DFT (r2SCAN) predicts that a (10-10) slab of trigonal FeCo3Pd2 (#164) (6.8 Å thick) has a magnetic moment per atom of 1.55 μB/atom.
WC gives ZrRuFeSn (F-43m) (on the lattice of ZrRuFeGe) a magnetic moment per atom of 0.00 μB/atom.
r2SCAN+U gives triclinic Cu16CoIn7O32 (#1) a magnetic moment per atom of 0.00 μB/atom.
DFT (PBEsol) gives tetragonal CdIn (#109) a magnetic moment per atom of 0.00 μB/atom.
DFT (r2SCAN) predicts that tetragonal AuMoN (#129) has a magnetic moment per atom of 0.00 μB/atom.
DFT (r2SCAN) gives tetragonal Cr2MnCo (#99) a magnetic moment per atom of 1.02 μB/atom.
r2SCAN+U predicts that monoclinic Cu2MnCl6 (#14) has a magnetic moment per atom of 0.00 μB/atom.
r2SCAN+rVV10 gives rhombohedral Zr3NbS8 (#166) a magnetic moment per atom of 0.00 μB/atom.
DFT (r2SCAN) predicts that tetragonal LaMnAuGe2 (#119) has a magnetic moment per atom of 0.83 μB/atom.
r2SCAN+U gives MnSb2O4 (P42/mbc) a magnetic moment per atom of 0.00 μB/atom.
DFT (r2SCAN) predicts that monoclinic LaYSc3 (#12) has a magnetic moment per atom of 0.04 μB/atom.
r2SCAN+U gives monoclinic RbPuO(AsO4) (#15) a magnetic moment per atom of 0.50 μB/atom.
DFT (r2SCAN) gives monoclinic TlCrP2S7 (#5) a magnetic moment per atom of 0.00 μB/atom.
DFT (r2SCAN) gives Ba2CuOsO6 (I4/m) (-3% biaxial strain in the (001) plane) a magnetic moment per atom of 0.15 μB/atom.
HSE06+D3 predicts that AgCuBeSiTe4 (Pc) has a magnetic moment per atom of 0.00 μB/atom.
DFT (PBEsol) predicts that hexagonal MnFe6Ge (#187) (uniaxially strained by +2.4% along [11-20]) (remark: doubtful) has a magnetic moment per atom of 0.78 μB/atom.